## Sc4In5Ga2 (P2/m)
r²SCAN results
remark: metallic, and in good metals electrons carry most of the heat
B/G ratio: 1.96
longitudinal wave speed cL: 4.42 km/s
transverse speed of sound: 2.43 km/s
mean acoustic wave velocity: 2.71 km/s
θ_Debye: 291 K
theoretical minimum κL: 0.67 W/(m·K)

## half-Heusler ScPtSb (F-43m), -1% biaxial strain in the (110) plane
r²SCAN results
remark: without LO-TO splitting
ω_max(Γ): 238 cm⁻¹

## amorphous In46Ga27Zn27 oxide
r²SCAN+rVV10 results
remark: a learned potential made the glass
ion-clamped dielectric constant: 4.22
static permittivity εs: 14.4

## SnPb3S3Se (R3m)
LDA results
K0: 63 GPa